| compound | space group | method | result |
|---|---|---|---|
| Li2SrTiO4 | P3_121 | r²SCAN | V_zz(Li) -0.145 ×10²¹ V/m²; Li-site field-gradient asymmetry parameter 0.44; Li quadrupolar coupling magnitude 0.140 MHz; highest ν_NQR(Li) 0.072 MHz; V_zz(Sr) 6.41 ×10²¹ V/m²; Sr-site field-gradient asymmetry parameter 0.71 |
| Y3NiZn3Ge2 | P-62m | r²SCAN | V_zz(Zn) -4.99 ×10²¹ V/m²; Zn-site field-gradient asymmetry parameter 0.27; Zn quadrupolar coupling magnitude 14.7 MHz; highest ν_NQR(Zn) 4.35 MHz; V_zz(Ge) -10.2 ×10²¹ V/m²; Ge-site field-gradient asymmetry parameter 0.00 |
| Cu2ZnMnS4 | I-42m | r²SCAN | V_zz(Cu) 0.07 ×10²¹ V/m²; Cu-site field-gradient asymmetry parameter 0.00; Cu quadrupolar coupling magnitude 0.377 MHz; highest ν_NQR(Cu) 0.189 MHz; V_zz(Zn) 0.05 ×10²¹ V/m²; Zn-site field-gradient asymmetry parameter 0.00 |
| CaEu2I6 | P-31m | r²SCAN+rVV10 | V_zz(Ca) 0.25 ×10²¹ V/m²; Ca-site field-gradient asymmetry parameter 0.00; Ca quadrupolar coupling magnitude 0.242 MHz; highest ν_NQR(Ca) 0.052 MHz; V_zz(Eu) -0.21 ×10²¹ V/m²; Eu-site field-gradient asymmetry parameter 0.00 |
| Na6I5Cl | C2/m | r²SCAN+rVV10 | V_zz(Cl) 0.072 ×10²¹ V/m²; Cl-site field-gradient asymmetry parameter 0.11; Cl quadrupolar coupling magnitude 0.143 MHz; highest ν_NQR(Cl) 0.072 MHz |
| BSeF | P3m1 | r²SCAN+rVV10 | V_zz(F) 15.0 ×10²¹ V/m²; F-site field-gradient asymmetry parameter 0.00 |
| YSc2Au4Zn | R-3m | r²SCAN | V_zz(Zn) -1.54 ×10²¹ V/m²; Zn-site field-gradient asymmetry parameter 0.00; Zn quadrupolar coupling magnitude 4.55 MHz; highest ν_NQR(Zn) 1.36 MHz |
| InSiSe3 | P-31m | r²SCAN+rVV10 | V_zz(In) -1.72 ×10²¹ V/m²; In-site field-gradient asymmetry parameter 0.00; In quadrupolar coupling magnitude 32.1 MHz; highest ν_NQR(In) 5.35 MHz; V_zz(Si) -3.52 ×10²¹ V/m²; Si-site field-gradient asymmetry parameter 0.00 |